Simulation summary

| Compound | Symmetry | System | Functional | Remark | Result |
|---|---|---|---|---|---|
| Y3PdAl3Si2 | P-62m | - | r2SCAN | - | resistivity rise at 300 K 0.38 % per K; resistivity at 77 K 6.0 μΩ cm; resistivity of 8nm wire along best of three axes at 300 K 63 μΩ cm; current weighted mean free path at 300 K 6.1 nm; Drude lifetime at 300 K 10 fs; electronic thermal conductivity by Wiedemann Franz at 300 K 15 W/(m K) |
| Tl3AsSe3 (thallium arsenic selenide) | R3m | - | r2SCAN+rVV10 | - | bulk modulus 25 GPa |
| Y3ScO6 | R-3 | manganese substitutional on yttrium, dopant: Mn, 8.33% | r2SCAN | - | net spin moment of the cell 4 μB; largest spin moment on one atom 3.491 μB |
| Co2BeGe | Fm-3m | - | r2SCAN | - | interband ε2 (0.5 eV) 20; interband ε2 (0.75 eV) 23; interband ε2 (1 eV) 24; interband ε2 (1.25 eV) 22; interband ε2 (1.5 eV) 22; interband ε2 (2 eV) 17 |
| BeCuAlSe3 | Cm | - | PBEsol | - | formation energy -0.6 eV/atom |
| In4SnBi | Pmmn | - | r2SCAN | - | states at Fermi level with spin-orbit coupling 0.48 per eV per atom |
| YCo(CN)6 (yttrium hexacyanocobaltate) | P6_3/mmc | - | r2SCAN | - | percent change of axes for 1 percent of volume (a) 0.50; percent change of axes for 1 percent of volume (c) -0.01 |
| Ag2CdSiSe3Te | Cm | - | MACE-MPA-0 (machine-learned potential) | - | lowest optical phonon at the zone centre (negative if imaginary) 30.89 cm⁻¹ |
| CuMn2(PO4)3 | P-1 | - | r2SCAN+U | - | mean phonon frequency (Cu) 170 cm-1; mean phonon frequency (Mn) 314 cm-1; mean phonon frequency (P) 630 cm-1; mean phonon frequency (O) 511 cm-1 |
| Cs2BeZrSe4 | Fddd | - | r2SCAN+rVV10 | - | mean Bader basin volume (Cs) 40.7 Å³; mean Bader basin volume (Be) 2.6 Å³; mean Bader basin volume (Zr) 15.6 Å³; mean Bader basin volume (Se) 43.0 Å³ |
| Y3Au3Bi4 | I-43d | - | r2SCAN+rVV10 shifted to the HSE06 gap | - | refractive index at long wavelengths 5.22; electronic permittivity 27.2; refractive index at 589 nm 4.60; onset of direct absorption at 1 per μm 1.06 eV; computed onset above band gap 0.31 eV; onset of direct absorption at 10 per μm 1.18 eV |
| Fm-3m Al(100) on Pmn21 Te2SO7(010) | - | - | r2SCAN+rVV10 | this method failed a lab check: work of separation | work of separation 0.430 J/m² |